Simulation summary

Q: What does HSE give for Rh2CoRu5Ni4 in Cm (remark: doubtful: it includes the strain energy of another functional's geometry)?
A: The energy of mixing from RhCo3Ni2 and RhRu3Ni2 in the Amm2 structure is -103.7 meV/atom.